Computed values

Within r²SCAN, Ti 2p core electrons in B27 TiSi (reference: titanium, in space group 194) is found to have a binding energy relative to the Fermi level of 453.92 eV, a XPS chemical shift of 0.12 eV, an initial-state component of the XPS chemical shift of 0.01 eV and a core-hole screening contribution to the binding energy shift of 0.10 eV. Within r2SCAN+U+rVV10, monoclinic VNaCsCl6 (No. 5) is found to have a hole effective mass at 15° from the a axis of 4.8 m_0, a hole eff. mass (b direction) of 5.8 m_0 and an effective mass of holes at 15° to the ab-plane normal of 14 m_0. orthorhombic InZnGdSe3 (No. 63) was studied in r2SCAN+rVV10, where its normalized first moment of the occupied In 5s projected density of states about the VBM equals -3.01 eV, its In 5p electron count per atom (filled states) equals 0.9, its Se 4p electron count per atom (filled states) equals 4.7 and its normalized first moment of the occupied Se 4p projected density of states about the VBM equals -2.62 eV. Within HSE06 + SOC, electrons in Mg3Se2S (Cc) is found to have a S at carrier concentration 1e+18 cm⁻³ and T = 900 K of -453 μV/K, a S at carrier concentration 1e+19 cm⁻³ and T = 900 K of -261 μV/K and a S at carrier concentration 1e+20 cm⁻³ and T = 900 K of -118 μV/K. Within SevenNet-l3i5 (machine-learned potential), tetragonal AlCuOTe (No. 129) (remark: doubtful: the cell is unstable against strain in DFT) is found to have an elastic stiffness constant C11 of 149.6 GPa, an elastic stiffness constant C12 of 92.83 GPa, an elastic stiffness constant C13 of 38.51 GPa, an elastic stiffness constant C33 of 160.6 GPa and an elastic stiffness constant C44 of -142.6 GPa. Negative charge carriers (e⁻) in rhombohedral ZrBa4O6 (No. 167) was studied in HSE06 + SOC (remark: The electrons are so heavy that they may hop rather than move in bands, which the calculation assumes), where its S at carrier concentration 1e+18 cm⁻³ and T = 300 K equals -755 μV/K, its S at carrier concentration 1e+19 cm⁻³ and T = 300 K equals -557 μV/K, its S at carrier concentration 1e+20 cm⁻³ and T = 300 K equals -358 μV/K and its S at carrier concentration 1e+21 cm⁻³ and T = 300 K equals -152 μV/K. Within r2SCAN with HSE06 band edges, Te on the As site in monoclinic Ga2SrAs2 (No. 10) (lattice site 2n, (x, y, z) = (0.26, 0.5, 0.53), synthesis conditions where the defect forms most readily) is found to have a defect formation enthalpy with the Fermi energy at midgap of 1.53 eV. Within BEEF-vdW, HRhS2 (Pmn21) (+1% biaxial strain in the (010) plane) is found to have a lowest zone-center optical phonon frequency (negative if imaginary) of 82.26 1/cm. monoclinic CeKRb2Cl6 (No. 14) was studied in HSE, where its magnitude of the largest Ce magnetic moment within atomic spheres equals 0.98 Bohr magnetons. Within r2SCAN+rVV10 with HSE06 band edges, Te on the Sb site in příbramite (CuSbSe2) is found to have an ε(0/+1) − E_v of 0.65 eV, an E_c − ε(0/+1) of 0.55 eV, an ε(-1/0) − E_v of 0.66 eV and an E_c − ε(-1/0) of 0.55 eV. Within HSEsol+SOC, a neutral O vacancy (next to 2 Ti) in trigonal MoTi2Ba3O9 (No. 164) (cell size N_atoms = 30) (remark: doubtful: the run may have ended in a false, metastable or unconverged electronic or spin state) is found to have an electronic DOS in a window of about ±0.4 eV centered on the Fermi energy of 0.217 states/eV per atom. Within r²SCAN, cubic ZrPtBa2O6 (No. 225) (absolute temperature 600 K) is found to have a wavenumber below which vibrational modes carry 50% of the heat current of 74 1/cm and a wavenumber below which vibrational modes carry 90% of the heat current of 245 1/cm. Within HSE, orthorhombic HfLa2O5 (No. 62) is found to have a calculated band gap of 5.3 eV. Within r2SCAN+U, orthorhombic KNiVO4·H2O (No. 31) is found to have a principal component of the electric field gradient at the hydrogen site of 3.47 ×10²¹ V/m², an asymmetry parameter η of the H EFG tensor of 0.07, a size of the H NMR quadrupolar coupling C_Q of 0.240 MHz and a highest NQR transition frequency for H of 0.184 MHz. tetragonal CdBa2O3 (No. 139) was studied in MS2 (remark: doubtful: it includes the strain energy of another functional's geometry), where its formation energy from the elements equals -2.0 eV/atom. monoclinic Pb4Po3I2 (No. 12) was studied in r2SCAN+rVV10, where its mean Bader basin volume V_Bader of Pb equals 28.9 Å^3, its mean Bader basin volume V_Bader of Po equals 45.1 Å^3 and its mean Bader basin volume V_Bader of I equals 49.3 Å^3. Within HSE, N on O's site in Li3BO3 (P21/c) (site 4e at 0.14 0.17 0.72) is found to have an ε(-1/0) − E_v of 3.19 eV and an E_c − ε(-1/0) of 4.08 eV. Within r2SCAN+U, orthorhombic MnCO3 (No. 62) is found to have a Mn 3d electron count per atom (filled states) of 5.2, a normalized first moment of the occupied Mn 3d projected density of states about the VBM of -2.23 eV, a C 2p electron count per atom (filled states) of 1.4, a normalized first moment of the occupied C 2p projected density of states about the VBM of -7.23 eV, an O 2p electron count per atom (filled states) of 4.9 and a normalized first moment of the occupied O 2p projected density of states about the VBM of -4.38 eV. orthorhombic GaScSr2O5 (No. 46) was studied in r²SCAN, where its shear modulus G equals 63.4 GPa, its elastic modulus equals 162 GPa, its Poisson's ratio (μ) equals 0.28, its density ρ equals 4.82 g cm⁻³, its incompressibility K equals 122 GPa and its A_U equals 0.09. Within r2SCAN+U, trigonal MoTl2F6 (No. 164) is found to have an ab-plane hole mass of 7.9 m_0 and a hole effective mass along [001] of 21 m_0. Within BLYP, cubic IrNbBa2O6 (No. 225) is found to have a bulk modulus of 150 GPa. monoclinic NbLuS4 (No. 13) was studied in GGA-PBEsol, where its calculated lowest direct bandgap equals 0.726 eV. Within r²SCAN, trigonal InAg2YO4 (No. 164) (absolute temperature 300 K) is found to have a size of cubic forces relative to harmonic forces in per cent for classical thermal motion of 20, a four-phonon scattering as a percentage of all scattering of heat-carrying phonons of 18 and an off-diagonal contribution to lattice thermal conductivity in percent of 1. Within r²SCAN, orthorhombic Al2PSb (No. 26) is found to have a lowest zone-center optical phonon frequency (negative if imaginary) of 58.49 1/cm, a direction-averaged lattice contribution to the thermal conductivity at 300 K of 32.23 W/mK and an isotropic average of the lattice thermal conductivity tensor at 300 K in the absence of isotopic disorder of 32.76 W/mK. Within r²SCAN, tetragonal Al2Cu4TiHf (No. 123) (remark: metallic, and in good metals electrons carry most of the heat) is found to have a bulk/shear modulus ratio of 2.31, a longitudinal sound velocity of 5.43 km/s, a speed of sound (transverse waves) of 2.85 km/s, an average elastic wave velocity v_m of 3.18 km/s, a θ_D of 393 K and a minimal lattice thermal conductivity (k_min) of 1.1 W/mK. Within r²SCAN, Sr2GdCu2RuO8 (P4/mbm) (remark: may be too low, without LO-TO splitting) is found to have a phonon cut-off frequency ν_max of 732 1/cm. Within r2SCAN, from the Fermi surface, orthorhombic Bi2O5B (No. 36) is found to have a mean free-carrier plasma frequency ω_pl of 2.18 eV. Within r2SCAN+rVV10, triclinic C14H14O6 (No. 2) is found to have a mean Bader basin volume V_Bader of C of 8.8 Å^3, a mean Bader basin volume V_Bader of H of 5.9 Å^3 and a mean Bader basin volume V_Bader of O of 15.3 Å^3. Within r²SCAN, orthorhombic AgPd4Fe (No. 47) is found to have a Fe 3d contribution to N(E_F) in states per eV per Fe atom of 0.83, a Pd 4d contribution to N(E_F) in states per eV per Pd atom of 0.35 and an Ag 4d contribution to N(E_F) in states per eV per Ag atom of 0.073. Within r2SCAN+rVV10, monoclinic C8H3BrS3 (No. 14) is found to have a C 2p electron count per atom (filled states) of 3.0, a H 1s electron count per atom (filled states) of 0.6, a normalized first moment of the occupied H 1s projected density of states about the VBM of -7.16 eV, a S 3p electron count per atom (filled states) of 3.9, a normalized first moment of the occupied S 3p projected density of states about the VBM of -4.25 eV and a Br 4p electron count per atom (filled states) of 5.0. CsRbAg2HfSe4 (P2) was studied in r2SCAN+rVV10, where its ΔE_hull equals 2 meV/atom, its cohesive energy equals 3.96 eV/atom, its density ρ equals 5.66 g cm⁻³ and its heat of formation with spin-orbit effects included equals -1.129 eV/atom. Cu3Mo2O8(OH)2 (P21/c) was studied in r²SCAN, where its O–H nearest-neighbor distance equals 0.98 Å, its Mo–O nearest-neighbor distance equals 1.75 Å and its Cu–O nearest-neighbor distance equals 1.91 Å.